OFR2 run on tetragonal ScTaAg8 (P4/m, tetragonal) finished: volume of the conventional unit cell = 169.6 Å³, number of atoms in the cell = 10
vdW-DF3-opt2 run on orthorhombic ordered Ge0.5Si0.5 (Pnma, orthorhombic) finished: volume of the conventional unit cell (8 atoms) = 172.6 Å³, volume per atom = 21.58 Å³
r2SCAN+rVV10 run on tetragonal Ba2Eu2ON2 (I4/mmm, tetragonal) finished: volume of the conventional unit cell = 293.6 Å³, number of formula units Z = 2
DFT-PBEsol run on orthorhombic WCoPtNi (Pmmm, orthorhombic) finished: volume of the conventional unit cell = 50.75 Å³, number of formula units Z = 1